First-principles data

[r²SCAN] amorphous Pd80Si20 (remark: a learned potential made the glass): total density of states (TDOS) at EF = 0.41 per eV per atom, γ_band = 1.15 ×10⁻⁴ k_B/K per atom
[r²SCAN] ZrTiCSe (No. 164): E_above_hull = 29 meV per atom, cohesive energy of the solid = 6.40 eV/atom, total density of states (TDOS) at EF = 0.19 per eV per atom, Sommerfeld parameter γ from the bare DOS at EF = 1.76 mJ/(mol K²), mass per unit volume = 6.37 g/cm^3
[r²SCAN] LaAgAl₂Si (No. 44): E_above_hull = 29 meV per atom, cohesive energy of the solid = 4.19 eV/atom, total density of states (TDOS) at EF = 0.27 per eV per atom, Sommerfeld parameter γ from the bare DOS at EF = 3.25 mJ/(mol K²), mass per unit volume = 5.41 g/cm^3
[r²SCAN] Ti₂TaC₃ (No. 62): E_above_hull = 0.0 meV per atom, cohesive energy of the solid = 7.64 eV/atom, total density of states (TDOS) at EF = 0.25 per eV per atom, Sommerfeld parameter γ from the bare DOS at EF = 3.48 mJ/(mol K²), mass per unit volume = 8.25 g/cm^3, energy of formation including the spin-orbit interaction = -0.948 eV/atom
[r2SCAN+rVV10] C4H6CdO2S4 (C2/c): heat capacity at constant volume (50 K) = 63 J/(mol K), heat capacity at constant volume (100 K) = 122 J/(mol K), heat capacity at constant volume (200 K) = 184 J/(mol K), heat capacity at constant volume (298 K) = 221 J/(mol K), heat capacity at constant volume (600 K) = 299 J/(mol K), heat capacity at constant volume (1000 K) = 352 J/(mol K)
[PBEsol+DMFT] FeIr₄ (No. 12): electronic specific-heat coefficient γ = 24.540 mJ/(mol K²)
[r²SCAN] Ti₂CrRh (No. 123): E_above_hull = 65 meV per atom, cohesive energy of the solid = 5.01 eV/atom, total density of states (TDOS) at EF = 0.56 per eV per atom, Sommerfeld parameter γ from the bare DOS at EF = 5.32 mJ/(mol K²), mass per unit volume = 7.22 g/cm^3
[r²SCAN] LaNiIrSnP (No. 129): E_above_hull = 80 meV per atom, cohesive energy of the solid = 5.31 eV/atom, total density of states (TDOS) at EF = 0.56 per eV per atom, Sommerfeld parameter γ from the bare DOS at EF = 6.60 mJ/(mol K²), mass per unit volume = 9.59 g/cm^3, energy of formation including the spin-orbit interaction = -0.829 eV/atom